Crystal; Symmetry; System; Theory; Result; experiment
Pd2PtV; P4/mmm; -1.6% biaxial strain in the (100) plane; DFT (PBEsol); minimum optical phonon frequency ω_min at the Γ point (imaginary modes negative) 120.0 cm-1; -
AlAsIn2P2; Cm; at 1.5 GPa; DFT (PBEsol); minimum optical phonon frequency ω_min at the Γ point (imaginary modes negative) 39.85 cm-1; -
F5PdTl2; P4/mmm; -; SevenNet-l3i5 (machine-learned potential); minimum optical phonon frequency ω_min at the Γ point (imaginary modes negative) -47.14 cm-1; -
W2N; P63/mmc; -; HSEsol; minimum optical phonon frequency ω_min at the Γ point (imaginary modes negative) 57.65 cm-1; -
Pd2Sn2Sr; C2/m; -; MACE-MPA-0 (machine-learned potential); minimum optical phonon frequency ω_min at the Γ point (imaginary modes negative) 65.13 cm-1; -
AsCa2CdSb; Cmc2_1; -; r2SCAN meta-GGA; minimum optical phonon frequency ω_min at the Γ point (imaginary modes negative) 54.71 cm-1; -
chalcopyrite CuGaTe2; I-42d; -0.75% uniaxial strain along [001]; r2SCAN meta-GGA; minimum optical phonon frequency ω_min at the Γ point (imaginary modes negative) 59.43 cm-1; -
Al3Ga3P2Sb4; P3m1; -; PET-MAD-S 1.6 (machine-learned potential); minimum optical phonon frequency ω_min at the Γ point (imaginary modes negative) 32.43 cm-1; -
SrSnO3; Cmcm; -; SevenNet-0 (machine-learned potential); minimum optical phonon frequency ω_min at the Γ point (imaginary modes negative) 87.33 cm-1; -
MoReS3Te; P3m1; -; r2SCAN+D3(BJ); minimum optical phonon frequency ω_min at the Γ point (imaginary modes negative) 25.79 cm-1; -
Ag2CdCl6Sr; R3; -; DFT (PBEsol); "minimum optical phonon frequency ω_min at the Γ point (imaginary modes negative) 43.27 cm-1; average high-frequency dielectric constant 3.804; polarization-averaged long-wavelength refractive index 1.950"; -
rhombohedral germanium telluride; -; +0.5% biaxial strain in the (0001) plane; r2SCAN meta-GGA; "minimum optical phonon frequency ω_min at the Γ point (imaginary modes negative) 101.5 cm-1; lattice contribution to the c-axis thermal conductivity at 300 K 1.738 W/(m K)"; unstrained GeTe (R3m): thermal conductivity = 5.9 W/(m K)